Calculated properties

r2SCAN, with independent particles predicts that Ir5Al3 (space group No. 123) has a film's extinction coefficient k at 248 nm of 2.06 and a film's refractive index n at 248 nm of 2.06.